DFT results

- BaBi [C2/m, No. 12]: PBEsol unit cell volume (Z = 4) 322.6 Å³
- K5AgO2Se [P4/mmm]: AM05 cell volume (Z = 1) 257.8 Å³
- YRh2B2C [I4/mmm, No. 139]: r2SCAN+SOC cell volume V 146.9 Å³, number of atoms in the cell 12
- Ag4AlGa3Te8 [P1]: PET-OMAD-S+D3(BJ) (machine-learned potential) unit cell volume 441.3 Å³, number of formula units Z 1, volume per atom 27.58 Å³